Computed values

| formula | space group | functional | energy offset between the first and second valence bands [eV] |
|---|---|---|---|
| Cs2Li2B2P4O15 | P-1 | r²SCAN | 0.01 |
| DyF7Hf | #4 | r²SCAN | 0.00 |
| B2O6PtSr | #148 | r²SCAN | 0.19 |
| BaNi2S4 | #11 | r²SCAN | 0.09 |
| Cl4MoO | #2 | r2SCAN+rVV10 | 0.00 |
| H2O4S | #14 | r2SCAN+rVV10 | 0.00 |
| Na5NbO5 | #15 | r²SCAN | 0.00 |
| AlAtCaO6 | #163 | r²SCAN | 0.00 |